First-principles data

| crystal | symmetry | theory | result |
|---|---|---|---|
| AgBaLaSeTe$_{2}$ | Cmcm, No. 63 | r2SCAN+rVV10 | mean Bader charge (Ag) 0.07 e; mean Bader charge (Ba) 1.44 e; mean Bader charge (La) 1.76 e; mean Bader charge (Te) -1.08 e; mean Bader charge (Se) -1.11 e |
| As$_{4}$Ni$_{4}$Zr$_{3}$ | Pm, No. 6 | r²SCAN | mean Bader charge (Zr) 1.60 e; mean Bader charge (Ni) -0.20 e; mean Bader charge (As) -1.00 e |
| DyPtP | P-6m2 | r²SCAN | mean Bader charge (Dy) 1.79 e; mean Bader charge (Pt) -1.11 e; mean Bader charge (P) -0.68 e |
| GeMg$_{5}$Pt$_{4}$ | P4/mmm, No. 123 | r²SCAN | mean Bader charge (Mg) 1.62 e; mean Bader charge (Pt) -1.73 e; mean Bader charge (Ge) -1.19 e |
| Mn$_{5}$RuV$_{4}$ | P4/mmm, No. 123 | r²SCAN | mean Bader charge (V) 0.59 e; mean Bader charge (Mn) -0.31 e; mean Bader charge (Ru) -0.82 e |
| Fe$_{5}$O$_{8}$ | C2/m, No. 12 | r2SCAN+U | mean Bader charge (Fe) 1.92 e; mean Bader charge (O) -1.20 e |
| CaRhZn | Imma, No. 74 | r²SCAN | mean Bader charge (Ca) 1.30 e; mean Bader charge (Rh) -1.12 e; mean Bader charge (Zn) -0.18 e |
| C22H26Cd2N8O18 | P-1 | r2SCAN+rVV10 | mean Bader charge (Cd) 1.39 e; mean Bader charge (C) 0.57 e; mean Bader charge (O) -1.09 e; mean Bader charge (N) -0.65 e; mean Bader charge (H) 0.37 e |
| MgRuY$_{3}$ | Fmmm, No. 69 | r²SCAN | mean Bader charge (Y) 1.18 e; mean Bader charge (Mg) -0.99 e; mean Bader charge (Ru) -2.57 e |
| FePt4Zn3 | Pmma | r²SCAN | mean Bader charge (Fe) 0.90 e; mean Bader charge (Pt) -0.72 e; mean Bader charge (Zn) 0.65 e |
| CLaSc | Pmmn, No. 59 | r2SCAN+rVV10 | mean Bader charge (La) 0.80 e; mean Bader charge (Sc) 1.44 e; mean Bader charge (C) -2.24 e |
| Cu$_{3}$La$_{2}$MgZn$_{4}$ | P-4m2, No. 115 | r²SCAN | mean Bader charge (La) 1.46 e; mean Bader charge (Mg) 1.44 e; mean Bader charge (Cu) -0.70 e; mean Bader charge (Zn) -0.56 e |
| Ga$_{2}$HgLi$_{8}$ | R-3m, No. 166 | r²SCAN | mean Bader charge (Li) 0.84 e; mean Bader charge (Hg) -2.42 e; mean Bader charge (Ga) -2.16 e |
| MoIrGa | I4mm | r²SCAN | mean Bader charge (Mo) 0.59 e; mean Bader charge (Ir) -0.88 e; mean Bader charge (Ga) 0.30 e |
| Y3Si2S8At | C2/c | r²SCAN | mean Bader charge (Y) 2.06 e; mean Bader charge (Si) 2.73 e; mean Bader charge (S) -1.39 e; mean Bader charge (At) -0.53 e |
| CeMgSn$_{2}$ | I-42m, No. 121 | r²SCAN | mean Bader charge (Ce) 1.30 e; mean Bader charge (Mg) 1.42 e; mean Bader charge (Sn) -1.36 e |
| AuNNi$_{3}$ | Pmmm, No. 47 | r²SCAN | mean Bader charge (Ni) 0.53 e; mean Bader charge (Au) -0.45 e; mean Bader charge (N) -1.15 e |
| Ag$_{5}$Pd$_{6}$Zn | Cmmm, No. 65 | r²SCAN | mean Bader charge (Pd) -0.18 e; mean Bader charge (Ag) 0.11 e; mean Bader charge (Zn) 0.54 e |
| AgCu$_{3}$ | Pmma, No. 51 | r²SCAN | mean Bader charge (Cu) 0.05 e; mean Bader charge (Ag) -0.14 e |
| ordered LaGe$_{0.5}$Si$_{0.5}$ | Amm2, No. 38 | r²SCAN | mean Bader charge (La) 1.22 e; mean Bader charge (Ge) -1.27 e; mean Bader charge (Si) -1.18 e |
| As$_{4}$Ca$_{3}$In$_{2}$ | Pnnm, No. 58 | r2SCAN+rVV10 | mean Bader charge (Ca) 1.44 e; mean Bader charge (In) 0.69 e; mean Bader charge (As) -1.42 e |
| Pd$_{5}$V | Amm2, No. 38 | r²SCAN | mean Bader charge (V) 1.20 e; mean Bader charge (Pd) -0.24 e |
| C$_{4}$H$_{4}$CdN$_{10}$ | Pbcn, No. 60 | r2SCAN+rVV10 | mean Bader charge (Cd) 1.30 e; mean Bader charge (C) 1.55 e; mean Bader charge (N) -0.94 e; mean Bader charge (H) 0.46 e |
| barium iridium trioxide (BaIrO$_{3}$) | C2/c, No. 15 | r²SCAN | mean Bader charge (Ir) 1.70 e; mean Bader charge (O) -1.10 e |
| Cd2P2O7·2H2O | P-1 | r²SCAN | mean Bader charge (Cd) 1.46 e; mean Bader charge (H) 0.63 e; mean Bader charge (P) 3.86 e; mean Bader charge (O) -1.46 e |
| GaInY$_{3}$ | Fmm2, No. 42 | r²SCAN | mean Bader charge (Y) 1.46 e; mean Bader charge (In) -2.10 e; mean Bader charge (Ga) -2.28 e |
| Cl$_{4}$In$_{2}$Sr | C2/m, No. 12 | r2SCAN+rVV10 | mean Bader charge (Sr) 1.62 e; mean Bader charge (In) 0.78 e; mean Bader charge (Cl) -0.80 e |
| Ba$_{2}$GaPd$_{2}$ | C2/c, No. 15 | r²SCAN | mean Bader charge (Ba) 1.14 e; mean Bader charge (Pd) -0.99 e; mean Bader charge (Ga) -0.29 e |
| LaP$_{2}$Pd$_{3}$ | C2/m, No. 12 | r²SCAN | mean Bader charge (La) 1.66 e; mean Bader charge (Pd) -0.21 e; mean Bader charge (P) -0.52 e |
| LiBa2Ag3Sb4 | P-4m2 | r2SCAN+rVV10 | mean Bader charge (Li) 0.86 e; mean Bader charge (Ba) 1.32 e; mean Bader charge (Ag) -0.28 e; mean Bader charge (Sb) -0.66 e |
| Cs$_{2}$O$_{4}$PtRb$_{2}$ | C2/m, No. 12 | r²SCAN | mean Bader charge (Cs) 0.81 e; mean Bader charge (Rb) 0.83 e; mean Bader charge (Pt) 1.17 e; mean Bader charge (O) -1.11 e |
| BaLi$_{4}$ | P6$_{3}$/mmc, No. 194 | r²SCAN | mean Bader charge (Li) 0.81 e; mean Bader charge (Ba) 0.81 e |